First-principles data

Task: estimate the r2SCAN meta-GGA result for PdAg2Al6 (space group Immm) (remark: metallic, and in good metals electrons carry most of the heat).
Answer: bulk over shear modulus 2.87, longitudinal sound speed 5.45 km/s, transverse sound speed 2.66 km/s, mean sound speed 2.99 km/s, Debye temperature 340 K and minimum lattice thermal conductivity 0.87 W/(m K)